Computed values

Crystal & Space group & Functional & Result \\
\hline
CuIrY2 & Fm-3m & r2SCAN & distance to the convex hull 31 meV/atom; atomization energy per atom 5.42 eV atom⁻¹; electronic DOS g(E_F) 0.57 per eV per atom; unenhanced Sommerfeld coefficient γ 5.40 mJ/(mol K²); ρ_calc 8.89 g/cc; heat of formation with spin-orbit effects included -0.596 eV atom⁻¹ \\
Ga2Ir2MgY & P-3m1 & r2SCAN & distance to the convex hull 18 meV/atom; atomization energy per atom 5.02 eV atom⁻¹; electronic DOS g(E_F) 0.21 per eV per atom; unenhanced Sommerfeld coefficient γ 3.00 mJ/(mol K²); ρ_calc 10.02 g/cc; heat of formation with spin-orbit effects included -0.713 eV atom⁻¹ \\
VNb3Se6 & P6_322 & r2SCAN & distance to the convex hull 0.0 meV/atom; atomization energy per atom 5.02 eV atom⁻¹; electronic DOS g(E_F) 0.07 per eV per atom; unenhanced Sommerfeld coefficient γ 1.7 mJ/(mol K²); ρ_calc 6.56 g/cc \\
Ti4ZnN2S & P-6m2 & r2SCAN & distance to the convex hull 58 meV/atom; atomization energy per atom 5.53 eV atom⁻¹; electronic DOS g(E_F) 0.48 per eV per atom; unenhanced Sommerfeld coefficient γ 9.12 mJ/(mol K²); ρ_calc 5.24 g/cc \\
RhMgSr & P-62m & r2SCAN & distance to the convex hull 60 meV/atom; atomization energy per atom 3.26 eV atom⁻¹; electronic DOS g(E_F) 0.52 per eV per atom; unenhanced Sommerfeld coefficient γ 3.69 mJ/(mol K²); ρ_calc 5.14 g/cc \\
Pt2RhMo & Pmm2 & r2SCAN & distance to the convex hull 59 meV/atom; atomization energy per atom 5.86 eV atom⁻¹; electronic DOS g(E_F) 0.70 per eV per atom; unenhanced Sommerfeld coefficient γ 6.60 mJ/(mol K²); ρ_calc 16.49 g/cc; heat of formation with spin-orbit effects included -0.247 eV atom⁻¹ \\
ZnRh3Zr2 & P-3m1 & r2SCAN & distance to the convex hull 42 meV/atom; atomization energy per atom 5.68 eV atom⁻¹; electronic DOS g(E_F) 0.68 per eV per atom; unenhanced Sommerfeld coefficient γ 9.60 mJ/(mol K²); ρ_calc 9.49 g/cc \\
PtPd4Sb2 & P4/mmm & r2SCAN & distance to the convex hull 70 meV/atom; atomization energy per atom 4.24 eV atom⁻¹; electronic DOS g(E_F) 0.56 per eV per atom; unenhanced Sommerfeld coefficient γ 9.24 mJ/(mol K²); ρ_calc 11.67 g/cc; heat of formation with spin-orbit effects included -0.338 eV atom⁻¹ \\
Y6CO5 & C2/m & r2SCAN & distance to the convex hull 83 meV/atom; atomization energy per atom 6.61 eV atom⁻¹; electronic DOS g(E_F) 0.26 per eV per atom; unenhanced Sommerfeld coefficient γ 7.4 mJ/(mol K²); ρ_calc 6.07 g/cc \\
Pt4PdTe8 & R-3m & r2SCAN+rVV10 & distance to the convex hull 71 meV/atom; atomization energy per atom 4.11 eV atom⁻¹; electronic DOS g(E_F) 0.39 per eV per atom; unenhanced Sommerfeld coefficient γ 12.0 mJ/(mol K²); ρ_calc 9.35 g/cc; heat of formation with spin-orbit effects included -0.324 eV atom⁻¹ \\
Co4Zr2P3 & P-62m & r2SCAN & distance to the convex hull 0.0 meV/atom; atomization energy per atom 5.48 eV atom⁻¹; electronic DOS g(E_F) 0.37 per eV per atom; unenhanced Sommerfeld coefficient γ 7.83 mJ/(mol K²); ρ_calc 7.43 g/cc \\
Co2RuAlC & P4/mmm & r2SCAN & distance to the convex hull 148 meV/atom; atomization energy per atom 5.53 eV atom⁻¹; electronic DOS g(E_F) 0.33 per eV per atom; unenhanced Sommerfeld coefficient γ 3.95 mJ/(mol K²); ρ_calc 7.71 g/cc \\
AmCd3P3 & P63/mmc & r2SCAN & distance to the convex hull 2 meV/atom; atomization energy per atom 2.77 eV atom⁻¹; electronic DOS g(E_F) 0.36 per eV per atom; unenhanced Sommerfeld coefficient γ 5.95 mJ/(mol K²); ρ_calc 6.81 g/cc; heat of formation with spin-orbit effects included -0.553 eV atom⁻¹ \\
Pt3Co & R-3m & r2SCAN & distance to the convex hull 54 meV/atom; atomization energy per atom 5.52 eV atom⁻¹; electronic DOS g(E_F) 0.92 per eV per atom; unenhanced Sommerfeld coefficient γ 8.64 mJ/(mol K²); ρ_calc 18.53 g/cc; heat of formation with spin-orbit effects included -0.069 eV atom⁻¹ \\
Ti4SiBi2 & I4/mcm & r2SCAN & distance to the convex hull 0.0 meV/atom; atomization energy per atom 4.50 eV atom⁻¹; electronic DOS g(E_F) 0.94 per eV per atom; unenhanced Sommerfeld coefficient γ 15.47 mJ/(mol K²); ρ_calc 7.75 g/cc; heat of formation with spin-orbit effects included -0.485 eV atom⁻¹ \\
Ru4VHf3 & P4/mmm & r2SCAN & distance to the convex hull 52 meV/atom; atomization energy per atom 6.80 eV atom⁻¹; electronic DOS g(E_F) 0.25 per eV per atom; unenhanced Sommerfeld coefficient γ 4.80 mJ/(mol K²); ρ_calc 12.83 g/cc; heat of formation with spin-orbit effects included -0.685 eV atom⁻¹ \\